At the r²SCAN+rVV10 level, PdGeTeS2 in C2/m, monoclinic shows an energy above the hull (EAH) of 79 meV atom⁻¹, a cohesive energy of 3.76 eV per atom, a mass density of 5.08 g/cc and an E_form (SOC) of -0.325 eV per atom.
At the r²SCAN+rVV10 level, a neutral argon interstitial defect (Ar_i) in ZrVO4 in C2/m, monoclinic (supercell of 36 atoms) shows a total magnetization of the cell of 6 Bohr magnetons and a highest spin magnetic moment among all atomic sites of 0.786 Bohr magnetons.
At the HSE06 level, Ca4Sn2S3O5 in Pm, monoclinic (biaxial ε_∥ = -0.5%, (001) plane) shows a largest Ca–ligand distance in the first coordination shell of 2.766 Å and a (001) out-of-plane strain of 0.391 %.
At the r²SCAN level, TbRhSi3 in I4mm (remark: metallic, and in good metals electrons carry most of the heat) shows a Pugh ratio (K/G) of 2.16, a v_l of 5.58 km/s, a transverse sound velocity of 2.99 km/s, an average sound velocity of 3.34 km/s, a Debye temperature of 387 K and a κ_min of 0.98 W/mK.
At the r²SCAN level, CaLa12In3 in P4/mmm, tetragonal shows an occupation n_5p per In atom of 2.1 and a normalized first moment of the occupied In 5p projected density of states about E_F of -1.20 eV.
According to r²SCAN, Fe4ZnAl5 in Pmmm, orthorhombic has a Fe 3d partial density of states at the Fermi level per eV per Fe atom of 0.55, a Zn 3d partial density of states at the Fermi level per eV per Zn atom of 0.017 and an Al 3p partial density of states at the Fermi level per eV per Al atom of 0.13.
At the r²SCAN+rVV10 level, P63/mmc Zr2InN(0001) on F-43m ZnSe(110) shows a shortest nearest-neighbour distance across the interface of 2.69 Å and a dipole-induced potential shift at the interface of 0.592 eV.
According to r²SCAN with HSE06 band edges, a selenium vacancy (V_Se) in Zn3GaAlSe6 in R3, rhombohedral (3a site, fractional coordinates 0, 0, 0.29, growth limit where the defect forms most readily) (remark: further charges may be stable) has a formation energy in the +2 charge state with the Fermi level at the valence band maximum of -0.01 eV, a formation energy in the +1 charge state with the Fermi level at the valence band maximum of 1.65 eV, a formation energy in the 0 charge state with the Fermi level at the valence band maximum of 2.48 eV, a formation energy in the -1 charge state with the Fermi level at the valence band maximum of 4.80 eV, a formation energy in the -2 charge state with the Fermi level at the valence band maximum of 6.76 eV and a formation energy in the -3 charge state with the Fermi level at the valence band maximum of 10.03 eV.
At the r²SCAN level, SrOs2O6 in R32, rhombohedral shows a shear modulus of 85 GPa and an E of 221 GPa.
According to r²SCAN with HSE06 band edges, potassium at the barium position (K_Ba) in BaZn(BO3)F in P-6, hexagonal (remark: further charges may be stable) has a zero-phonon line (ZPL) for electron capture at q = 0 of 4.28 eV, a reorganisation energy λ for electron capture by a centre of charge 0 of 1.14 eV, an avg. phonon energy (e⁻ capture at q = 0) of 75 meV, a lower-bound estimate of the Huang–Rhys parameter S for electron trapping in charge state 0 of 15.1, a classical nonradiative multiphonon (NMP) barrier for electron capture in charge state 0 of 2.16 eV and a luminescence band maximum for radiative capture of an electron by the defect with charge 0 of 3.14 eV.
According to r²SCAN, YRh5As2 in Immm, orthorhombic has a stiffness coefficient c11 of 244 GPa, a stiffness coefficient c12 of 123 GPa, a stiffness coefficient c13 of 137 GPa, a stiffness coefficient c22 of 362 GPa, a stiffness coefficient c23 of 165 GPa and a stiffness coefficient c33 of 251 GPa.
According to r²SCAN+U and HSE06, BaMnF5 in P2_12_12_1, orthorhombic has a largest thickness-shear coupling k² of 0.3 %, a highest e_31,f under substrate clamping of 0.12 C/m² and a maximum harvesting FOM (e_31,f)²/(ε_0ε_r) of 0.2 GPa.